DFT results

Ca2RbO6I (space group No. 148) / r2SCAN+D4 / unit cell volume (hexagonal axes): 468.4 Å³ / number of formula units Z: 3
Cd5Se4Te (space group No. 160) / r2SCAN+SOC / unit cell volume (hexagonal axes): 901.3 Å³ / number of formula units Z: 3
Ir2Sc (space group No. 122) / DFT-r2SCAN / unit cell volume: 198.6 Å³ / number of formula units Z: 4
MgCdZnAs2 (space group P3m1) / r2SCAN+rVV10 / unit cell volume (5 atoms): 107.8 Å³ / volume per atom: 21.56 Å³
AlRbO2 (space group No. 227) / DFT-r2SCAN / unit cell volume: 516.8 Å³ / number of atoms in the cell: 32
W2ScN4 (space group No. 58) / DFT-r2SCAN / unit cell volume (Z = 2): 158.8 Å³
ScZrPdN (space group Cmcm) / DFT-r2SCAN / unit cell volume: 243.5 Å³ / number of formula units Z: 4
AlGaIn2N4 (space group No. 111) / DFT-r2SCAN / unit cell volume: 104.8 Å³ / number of atoms in the cell: 8
In2ZnPdIr2Zr3 (space group No. 38) / DFT-r2SCAN / unit cell volume (Z = 2): 331.7 Å³
Pb6SnSeTe6 (space group No. 160) / PET-OMAD-S (machine-learned potential) / unit cell volume (hexagonal axes): 1359 Å³ / number of atoms in the cell: 42 / volume per atom: 32.35 Å³
Zn3MgCsAs3 (space group No. 25) / PET-OMAD-S (machine-learned potential) / unit cell volume: 186.1 Å³ / number of atoms in the cell: 8 / volume per atom: 23.26 Å³
BaSeS (space group No. 9) / DFT (LDA) / unit cell volume: 351.9 Å³ / number of formula units Z: 4
BiPbSbO6 (space group No. 149) / DFT-PBEsol / unit cell volume (Z = 1): 138.0 Å³
AgHg2InS4 (space group Cm) / DFT-PBEsol / unit cell volume: 393.9 Å³ / number of formula units Z: 2
AlKSiO4 (space group No. 82) / SCAN+rVV10 / unit cell volume: 212.2 Å³ / number of atoms in the cell: 14
CaSiSeO6 (space group No. 149) / DFT-PBEsol / unit cell volume: 99.47 Å³ / number of formula units Z: 1
Al2Mg3Co6Si (space group No. 71) / HSEsol / unit cell volume: 272.6 Å³ / number of atoms in the cell: 24
PdPtGeSi (space group No. 31) / DFT-PBEsol / unit cell volume: 123.3 Å³ / number of atoms in the cell: 8
Cu2Au3Zr3 (space group No. 189) / SevenNet-l3i5 (machine-learned potential) (remark: doubtful: it relaxed to a cell whose proportions differ from the given one's by over 8%) / unit cell volume (Z = 1): 147.1 Å³
wurtzite ZnO / DFT-r2SCAN / unit cell volume: 47.23 Å³ / number of formula units Z: 2
ZnCsSb (space group No. 216) / DFT-HSE06 / unit cell volume: 421.1 Å³ / number of formula units Z: 4
KOsO3 (space group Pm-3m) / DFT-PBE / unit cell volume: 60.05 Å³ / number of formula units Z: 1 / volume per atom: 12.01 Å³
åkermanite-type CuSr2Si2O7 / MACE-MPA-0 (machine-learned potential) / unit cell volume (24 atoms): 345.4 Å³ / volume per atom: 14.39 Å³
YPO2F2 (space group P-4m2) / SevenNet-0 (machine-learned potential) / unit cell volume: 75.72 Å³ / number of atoms in the cell: 6